[WC] TiNbN2 (space group Pmm2, no. 25): density of electronic states g(E) within roughly 0.2 eV on either side of the Fermi level = 0.617 states/eV per atom, Fermi-surface average of vF = 2.785 10⁵ m/s
[PBEsol+DMFT at 600 K with U = 8.1 eV] BaCoO2 (space group P3121, no. 152), u: 8.1, double counting: following, bands: pbesol, kelvin: 600: proportion of states on the magnetic ions at the poorer edge of the DMFT band gap, defined as 0 if the gap is absent or set by a broad band = 0.00 %
[r2SCAN+rVV10] La2TeI2 (space group R-3m, no. 166): N(EF) including spin-orbit coupling = 0.50 per eV per atom
[r2SCAN meta-GGA] Rb3Ta3O6(BO3)2 (space group P-62m, no. 189): electron effective mass m* = 0.61 mₑ